PBEsol gives ZrNbN in P4/nmm, no. 129 a unit cell volume (6 atoms) of 84.78 Å³. r2SCAN gives Ta12C11Sb in P-3m1, no. 164 a volume of the unit cell of 285.1 Å³ and a number of formula units Z of 1. PBEsol predicts that Sc4GeSe2P in P2/m, no. 10 has a unit-cell volume of 155.8 Å³, a number of atoms in the cell of 8 and a volume per atom of 19.47 Å³. r2SCAN gives thortveitite-type Mg2As2O7 a cell volume V (Z = 2) of 259.9 Å³. GFN1-xTB (tight binding) predicts that SnSi2 in C2/m, no. 12 has a conventional cell volume (12 atoms) of 298.3 Å³. r2SCAN gives BaIBr in Pnma, no. 62 a cell volume V (Z = 4) of 455.4 Å³. r2SCAN gives Fe2NiPt2 in C2/m, no. 12 a unit-cell volume of 133.4 Å³ and a number of formula units Z of 2. r2SCAN+D3(BJ)-ATM predicts that SrCaO2 in I41/amd, no. 141 has a unit cell volume of 245.8 Å³ and a number of formula units Z of 4.